According to r²SCAN, FePd6Ga in P4/mmm has an interband imaginary permittivity ε″ at 0.5 eV of 62, an interband imaginary permittivity ε″ at 0.75 eV of 60, an interband imaginary permittivity ε″ at 1 eV of 46, an interband imaginary permittivity ε″ at 1.25 eV of 36, an interband imaginary permittivity ε″ at 1.5 eV of 38 and an interband imaginary permittivity ε″ at 2 eV of 28.

According to r2SCAN+rVV10, V2CTe2 in P-3m1 has an interband imaginary permittivity ε″ at 0.5 eV of 47, an interband imaginary permittivity ε″ at 0.75 eV of 37, an interband imaginary permittivity ε″ at 1 eV of 21, an interband imaginary permittivity ε″ at 1.25 eV of 18, an interband imaginary permittivity ε″ at 1.5 eV of 17 and an interband imaginary permittivity ε″ at 2 eV of 22.